{"compound": "tetragonal WRu3FeSi5", "space_group": "No. 99", "method": "MACE-MPA-0 (machine-learned potential)", "elastic constant C44 [GPa]": 78.72, "Poisson's ratio (Hill average)": 0.354, "longitudinal speed of sound in a polycrystal [km/s]": 6.721, "transverse speed of sound in a polycrystal [km/s]": 3.193, "elastic Debye temperature [K]": 461.0}
{"compound": "orthorhombic lithium manganese(III) oxide", "space_group": "No. 59", "method": "r2SCAN", "mean spins with what they induce (Mn) [μB]": 3.89}
{"compound": "monoclinic Cs2CeNp2Se6", "space_group": "No. 12", "method": "r2SCAN+rVV10", "effective density of valence states at 300 K [per cm³]": 1.4e+21, "distance to the next valence band of its spin [eV]": 0.00, "distance to the valence top of the other spin [eV]": 1.20}
{"compound": "orthorhombic La6Mg5Sb", "space_group": "No. 65", "method": "r2SCAN", "resistivity times mean free path along worst axis [×10⁻¹⁶ Ω m²]": 40.8}
{"compound": "La6Cu6O17", "space_group": "P312", "method": "r2SCAN", "rms displacement at 298 K (La, c) [Å]": 0.085, "rms displacement at 298 K (La, perpendicular to c) [Å]": 0.069, "rms displacement at 298 K (Cu, c) [Å]": 0.067, "rms displacement at 298 K (Cu, perpendicular to c) [Å]": 0.073, "rms displacement at 298 K (O, c) [Å]": 0.093, "rms displacement at 298 K (O, perpendicular to c) [Å]": 0.103}
{"compound": "rhombohedral VGaO3", "space_group": "No. 148", "method": "MS-B86bl", "magnetic moment [μB per atom]": 0.40}
{"compound": "orthorhombic Li2CrTi9N12", "space_group": "No. 65", "method": "r2SCAN", "magnetic moment [μB per atom]": 0.00}
{"compound": "tetragonal Li2CN2(101)/cubic Ge(110) junction", "method": "r2SCAN+rVV10 with HSE06 band edges", "valence offset (film less substrate) [eV]": -2.32, "conduction offset (film less substrate) [eV]": 1.93}
{"compound": "monoclinic CaAc2IrO6", "space_group": "No. 14", "method": "r2SCAN", "electrons per atom (filled shells, Ac 6d)": 1.1, "band centre from the valence band top (filled shells, Ac 6d) [eV]": -4.09, "electrons per atom (filled shells, Ac 5f)": 0.4, "band centre from the valence band top (filled shells, Ac 5f) [eV]": -3.63, "electrons per atom (filled shells, Ir 5d)": 6.6, "band centre from the valence band top (filled shells, Ir 5d) [eV]": -3.50}
{"compound": "monoclinic Ag2CdSnSe3S", "space_group": "No. 8", "system": "fluorine substitutional on sulfur (F(S))", "method": "r2SCAN+rVV10 with HSE06 band edges", "transition level above valence band (+1/-1) [eV]": 0.68, "transition level below conduction band (+1/-1) [eV]": 0.14}
{"compound": "monoclinic MgAl6O10", "space_group": "No. 8", "method": "r2SCAN", "remark": "signs depend on the cell's orientation", "piezoelectric strain coefficient (d31) [pC/N]": 0.0, "piezoelectric strain coefficient (d32) [pC/N]": 0.0, "piezoelectric strain coefficient (d33) [pC/N]": -0.2, "piezoelectric strain coefficient (d35) [pC/N]": -0.2}
{"compound": "trigonal InGeTe3", "space_group": "No. 162", "method": "G₀W₀@r2SCAN (with r2SCAN's spin-orbit coupling added)", "calculated least direct gap by G0W0 with spin-orbit coupling [eV]": 1.13, "calculated excess of the least direct gap over the band gap by G0W0 with spin-orbit coupling [eV]": 0.21}